{"compound": "Sr3Mn2O7", "space_group": "I4/mmm", "method": "r2SCAN+U", "conventional cell volume [Å³]": 289.4, "number of atoms in the cell": 24, "volume per atom [Å³]": 12.06}